crystal; symmetry; method; result
BiPO4; Cmcm; DFT-PBEsol; "volume of the conventional unit cell 320.0 Å³; number of formula units Z 4; volume per atom 13.34 Å³"
Ba2YInSe5; Cmc21; r2SCAN+rVV10; "unit cell volume 1070 Å³; number of formula units Z 4; volume per atom 29.72 Å³"
CoAgSnSb; Pmn21; DFT-PBE; "unit cell volume 158.1 Å³; number of formula units Z 2; volume per atom 19.76 Å³"
Mn2FeRuNi2Ga2; P-4m2; SevenNet-0 (machine-learned potential); volume of the conventional unit cell (8 atoms) 100.4 Å³